First-principles data

r²SCAN + spin-orbit coupling predicts that Co9WTa2 (P4/mmm) has a spin magnetisation of 0.38 T. r²SCAN + spin-orbit coupling predicts that Ga2NiFe6 (Immm) has a spin magnetisation of 1.75 T. Experiment gives Ni3Mn (Cu3Au type, ordered, Pm-3m) a saturation magnetisation of 1.11 T (annealed near 400 C, low temperature, approximate). r²SCAN + spin-orbit coupling gives Ni3Mn (Cmmm) a spin magnetisation of 1.48 T. r²SCAN + spin-orbit coupling gives MnLiNaCl6 (P312) a spin magnetisation of 0.17 T.